DFT results

Ba$_{2}$IrAgC (P4/mmm); r2SCAN meta-GGA; field gradient Vzz (Ba) -25.5 ×10²¹ V/m²; field gradient's asymmetry (Ba) 0.11; quadrupole coupling size (Ba) 146 MHz; highest NQR line (Ba) 73.0 MHz; field gradient Vzz (Ag) -2.21 ×10²¹ V/m²; field gradient's asymmetry (Ag) 0.00
La$_{3}$Pd$_{2}$In$_{3}$ (P$\bar{6}$2m); r2SCAN meta-GGA; field gradient Vzz (La) -3.06 ×10²¹ V/m²; field gradient's asymmetry (La) 0.61; quadrupole coupling size (La) 15.2 MHz; highest NQR line (La) 3.14 MHz; field gradient Vzz (Pd) 12.7 ×10²¹ V/m²; field gradient's asymmetry (Pd) 0.00
SrPtUO$_{6}$ (P$\bar{3}$1c); r2SCAN meta-GGA; field gradient Vzz (O) 11.1 ×10²¹ V/m²; field gradient's asymmetry (O) 0.26; quadrupole coupling size (O) 6.87 MHz; highest NQR line (O) 2.03 MHz
CrPdPt$_{2}$ (P4/mmm); r2SCAN meta-GGA; field gradient Vzz (Pd) -3.03 ×10²¹ V/m²; field gradient's asymmetry (Pd) 0.00; quadrupole coupling size (Pd) 48.3 MHz; highest NQR line (Pd) 14.5 MHz
Sr$_{3}$Pt$_{4}$In$_{4}$ (Immm); r2SCAN meta-GGA; field gradient Vzz (In) -7.38 ×10²¹ V/m²; field gradient's asymmetry (In) 0.45; quadrupole coupling size (In) 138 MHz; highest NQR line (In) 22.6 MHz
Ba$_{2}$GaSnN (P2$_{1}$/m); r2SCAN+rVV10; field gradient Vzz (Ga) 15.4 ×10²¹ V/m²; field gradient's asymmetry (Ga) 0.70; quadrupole coupling size (Ga) 63.6 MHz; highest NQR line (Ga) 34.3 MHz; field gradient Vzz (Sn) 9.48 ×10²¹ V/m²; field gradient's asymmetry (Sn) 0.09
ZrNb$_{2}$Al$_{5}$ (I4/mmm); r2SCAN meta-GGA; field gradient Vzz (Zr) 0.28 ×10²¹ V/m²; field gradient's asymmetry (Zr) 0.00; quadrupole coupling size (Zr) 1.17 MHz; highest NQR line (Zr) 0.351 MHz; field gradient Vzz (Nb) 4.50 ×10²¹ V/m²; field gradient's asymmetry (Nb) 0.00
MnNb$_{2}$O$_{6}$ (manganese niobate) (Pbcn); r2SCAN+U; field gradient Vzz (Mn) 1.37 ×10²¹ V/m²; field gradient's asymmetry (Mn) 0.37; quadrupole coupling size (Mn) 10.9 MHz; highest NQR line (Mn) 3.19 MHz; field gradient Vzz (Nb) 6.87 ×10²¹ V/m²; field gradient's asymmetry (Nb) 0.23
TaNbFe4 (F-43m); r2SCAN meta-GGA; field gradient Vzz (Ta) 0.00 ×10²¹ V/m²; field gradient Vzz (Nb) 0.00 ×10²¹ V/m²; field gradient Vzz (Fe) -4.12 ×10²¹ V/m²; field gradient's asymmetry (Fe) 0.00
Ca$_{2}$Rh$_{3}$Au (R$\bar{3}$m); r2SCAN meta-GGA; field gradient Vzz (Ca) -0.31 ×10²¹ V/m²; field gradient's asymmetry (Ca) 0.00; quadrupole coupling size (Ca) 0.308 MHz; highest NQR line (Ca) 0.066 MHz; field gradient Vzz (Rh) -3.89 ×10²¹ V/m²
CrCoNi (Imm2); r2SCAN meta-GGA; field gradient Vzz (Cr) 0.74 ×10²¹ V/m²; field gradient's asymmetry (Cr) 0.20; quadrupole coupling size (Cr) 2.68 MHz; highest NQR line (Cr) 1.35 MHz; field gradient Vzz (Co) -4.71 ×10²¹ V/m²; field gradient's asymmetry (Co) 0.74
Ti$_{10}$BBi$_{6}$ (P$\bar{3}$1m); r2SCAN meta-GGA; field gradient Vzz (B) -0.21 ×10²¹ V/m²; field gradient's asymmetry (B) 0.00; quadrupole coupling size (B) 0.211 MHz; highest NQR line (B) 0.105 MHz; field gradient Vzz (Bi) -32.6 ×10²¹ V/m²; field gradient's asymmetry (Bi) 0.82
C$_{12}$H$_{28}$O$_{4}$P$_{2}$S$_{4}$ (P$\bar{1}$); r2SCAN+rVV10; field gradient Vzz (P) -4.22 ×10²¹ V/m²; field gradient's asymmetry (P) 0.49
V$_{6}$MnGa (Pm$\bar{3}$); r2SCAN meta-GGA; field gradient Vzz (V) 3.77 ×10²¹ V/m²; field gradient's asymmetry (V) 0.98; quadrupole coupling size (V) 4.74 MHz; highest NQR line (V) 0.911 MHz; field gradient Vzz (Mn) 0.00 ×10²¹ V/m²; field gradient Vzz (Ga) 0.00 ×10²¹ V/m²
Ca$_{4}$N$_{2}$Te (Cmcm); r2SCAN meta-GGA; field gradient Vzz (N) -1.30 ×10²¹ V/m²; field gradient's asymmetry (N) 0.01; quadrupole coupling size (N) 0.640 MHz; highest NQR line (N) 0.482 MHz; field gradient Vzz (Te) -15.1 ×10²¹ V/m²; field gradient's asymmetry (Te) 0.21
La2Pd4Cu3 (Cmce); r2SCAN meta-GGA; field gradient Vzz (La) -2.21 ×10²¹ V/m²; field gradient's asymmetry (La) 0.42; quadrupole coupling size (La) 11.0 MHz; highest NQR line (La) 2.32 MHz
CaAgIn3 (P21/m); r2SCAN meta-GGA; field gradient Vzz (Ca) 1.10 ×10²¹ V/m²; field gradient's asymmetry (Ca) 0.37; quadrupole coupling size (Ca) 1.08 MHz; highest NQR line (Ca) 0.229 MHz; field gradient Vzz (Ag) -1.54 ×10²¹ V/m²; field gradient's asymmetry (Ag) 0.20
CuAu$_{14}$Si (Amm2); r2SCAN meta-GGA; field gradient Vzz (Cu) -0.45 ×10²¹ V/m²; field gradient's asymmetry (Cu) 0.92; quadrupole coupling size (Cu) 2.37 MHz; highest NQR line (Cu) 1.34 MHz; field gradient Vzz (Si) 1.81 ×10²¹ V/m²; field gradient's asymmetry (Si) 0.36
CoPdAs$_{6}$ (C2/m); r2SCAN meta-GGA; field gradient Vzz (Co) -2.15 ×10²¹ V/m²; field gradient's asymmetry (Co) 0.48; quadrupole coupling size (Co) 21.8 MHz; highest NQR line (Co) 4.56 MHz
Ag$_{2}$Te (silver telluride) (P2$_{1}$2$_{1}$2$_{1}$); r2SCAN meta-GGA; field gradient Vzz (Te) 12.2 ×10²¹ V/m²; field gradient's asymmetry (Te) 0.27
MgAgAs (Pnma); r2SCAN meta-GGA; field gradient Vzz (As) 8.53 ×10²¹ V/m²; field gradient's asymmetry (As) 0.29; quadrupole coupling size (As) 64.2 MHz; highest NQR line (As) 32.5 MHz
Rb3NiH5 (P4/mbm); r2SCAN meta-GGA; field gradient Vzz (Ni) 0.75 ×10²¹ V/m²; field gradient's asymmetry (Ni) 0.74; quadrupole coupling size (Ni) 2.92 MHz; highest NQR line (Ni) 1.59 MHz
BaZn$_{2}$InSn (P4/nmm); r2SCAN meta-GGA; field gradient Vzz (Ba) 4.03 ×10²¹ V/m²; field gradient's asymmetry (Ba) 0.00; quadrupole coupling size (Ba) 23.0 MHz; highest NQR line (Ba) 11.5 MHz; field gradient Vzz (In) -11.5 ×10²¹ V/m²; field gradient's asymmetry (In) 0.00
Co(H$_{2}$SeO$_{3}$)$_{2}$Cl$_{2}$·2H$_{2}$O (P2$_{1}$/c); r2SCAN+U+rVV10; field gradient Vzz (Cl) 5.23 ×10²¹ V/m²; field gradient's asymmetry (Cl) 0.76; quadrupole coupling size (Cl) 10.3 MHz; highest NQR line (Cl) 5.64 MHz
CaMgMnO$_{4}$F (C2/c); r2SCAN+U; field gradient Vzz (Ca) 4.89 ×10²¹ V/m²; field gradient's asymmetry (Ca) 0.19; quadrupole coupling size (Ca) 4.82 MHz; highest NQR line (Ca) 1.03 MHz; field gradient Vzz (Mg) -1.61 ×10²¹ V/m²; field gradient's asymmetry (Mg) 0.28
Sc2Co7 (C2/m); r2SCAN meta-GGA; field gradient Vzz (Sc) 2.57 ×10²¹ V/m²; field gradient's asymmetry (Sc) 0.04; quadrupole coupling size (Sc) 13.7 MHz; highest NQR line (Sc) 2.93 MHz
KTlCoCl$_{4}$ (P2$_{1}$/m); r2SCAN+U+rVV10; field gradient Vzz (Co) 1.08 ×10²¹ V/m²; field gradient's asymmetry (Co) 0.30; quadrupole coupling size (Co) 11.0 MHz; highest NQR line (Co) 2.33 MHz
La$_{3}$Al (Pmmn); r2SCAN meta-GGA; field gradient Vzz (Al) 0.89 ×10²¹ V/m²; field gradient's asymmetry (Al) 0.90; quadrupole coupling size (Al) 3.14 MHz; highest NQR line (Al) 0.844 MHz
VMoAs2 (Pmc21); r2SCAN meta-GGA; field gradient Vzz (V) -1.71 ×10²¹ V/m²; field gradient's asymmetry (V) 0.69; quadrupole coupling size (V) 2.15 MHz; highest NQR line (V) 0.438 MHz; field gradient Vzz (Mo) 5.95 ×10²¹ V/m²; field gradient's asymmetry (Mo) 0.29
Rh$_{2}$IrS$_{6}$ (C2/m); r2SCAN meta-GGA; field gradient Vzz (Rh) -4.78 ×10²¹ V/m²; field gradient's asymmetry (Rh) 0.62
Zr4RhGe (I422); r2SCAN meta-GGA; field gradient Vzz (Ge) 8.49 ×10²¹ V/m²; field gradient's asymmetry (Ge) 0.00; quadrupole coupling size (Ge) 40.2 MHz; highest NQR line (Ge) 6.70 MHz
BaAl2Sb2O7 (R32); r2SCAN meta-GGA; field gradient Vzz (Ba) -1.98 ×10²¹ V/m²; field gradient's asymmetry (Ba) 0.00; quadrupole coupling size (Ba) 11.3 MHz; highest NQR line (Ba) 5.65 MHz; field gradient Vzz (Al) -0.65 ×10²¹ V/m²; field gradient's asymmetry (Al) 0.00